WSe2, nanosheet, bilayer, parallel stacking, Se over Se; hybrid DFT (HSE06) (remark: doubtful: the step to a band edge, which was taken from another method's bands, may not hold here); IP 5.50 eV
BiCa2Na3O6(010) surface (space group Fddd); r2SCAN+rVV10; surface IP 4.50 eV
GaS, nanosheet; PBE+D3(BJ); IP 6.26 eV
h-BN (space group P63/mmc), (0001) surface; r2SCAN+D4; surface IP 6.07 eV
YCuSe2 (space group P2/m), (001) surface; r2SCAN+rVV10; surface IP 5.29 eV
GeSe2, nanosheet, parallel-stacked bilayer with Se directly above non-interfacial Se; r2SCAN+D3(BJ); IP 5.86 eV
Sb2S3 (space group R-3m), nanosheet, 3 layers thick; r2SCAN+D3(BJ); surface IP 5.59 eV
HfSe3, sheet; DFT (PBEsol); IP 5.17 eV
SnGe (space group P63mc), (10-10) surface, 11.1 Å film, hydrogen-capped; rev-vdW-DF2; surface IP 4.57 eV
wurtzite GaP(11-20) surface, 3.8 Å thin film; HSE06@PBE; surface IP 6.29 eV; vs experimental value: GaP (F-43m): surface ionisation energy = 5.83 eV (photothreshold)
BaCdPF (space group P4/nmm), (100) surface, 6.4 Å film; DFT (PBEsol); surface IP 3.74 eV
MgZnO2 (space group R-3m), (10-10) surface, 5.2 Å film; PBE+D3(BJ); surface IP 3.92 eV
rock-salt CaSe (space group Fm-3m), (001) surface, 11.8 Å film; DFT (LDA); surface IP 5.09 eV
SiGe(11-20) surface (space group P-3m1), 5.9 Å layer with hydrogen surface passivation; DFT (PBEsol); surface IP 5.05 eV
ZnCdSe2(11-20) surface (space group R3m), 4.2 Å thin film; revPBE+D3(BJ); surface IP 5.72 eV
AlSc2N3(10-10) surface (space group P-3m1), 8.1 Å thin film; PW91; surface IP 3.95 eV
In12TeSe10S, sheet; LAK (remark: doubtful); IP 6.24 eV
tetragonal InTlTe2(100) surface (space group I4/mcm), 12.6 Å thin film; DFT (r2SCAN); surface IP 5.60 eV
Pb2SSe(11-20) surface (space group R-3m), 4.2 Å thin film; DFT (PBEsol); surface IP 4.82 eV
AgSrSeF(100) surface (space group P4/nmm), 6.3 Å thin film; DFT (PBE); surface IP 3.65 eV
Ge3Si (space group Imm2), (010) surface, 19.6 Å film, hydrogen-capped; HSE06@PBE; surface IP 4.43 eV
In2PAs(11-20) surface (space group P3m1), 4.2 Å thin film; DFT (PBEsol); surface IP 5.45 eV
Ta2O5(010) surface (space group Cmmm), 13.1 Å thin film; DFT (PBE); surface IP 5.61 eV
GaInTe2, nanosheet; DFT (PBE); IP 5.36 eV
3C-SiC (space group F-43m), (110) surface, 12.3 Å film, hydrogen-capped; DFT (PBE); surface IP 5.08 eV
SnSiGe2(11-20) surface (space group R3m), 4.1 Å layer with hydrogen surface passivation; WC; surface IP 4.93 eV
Bi2SeTe2, sheet, two layers, parallel, Te over Se; PBE+D3(BJ); IP 5.05 eV
anhydrite II (CaSO4), (100) face, 3.5 Å thin film; DFT (r2SCAN); surface IP 7.45 eV
GaInS2, nanosheet, untwisted bilayer, S facing a hollow of the other layer; PBE+D3(BJ) (remark: doubtful); IP 6.33 eV
alpha-Bi2Se3, nanosheet, 3 layers thick; HSE06@PBE; surface IP 5.70 eV
GaInSe2 (space group P63mc), nanosheet, 2 layers thick; optB88-vdW (remark: doubtful); surface IP 5.60 eV
GaLiI4, nanosheet; DFT (PBE); IP 5.86 eV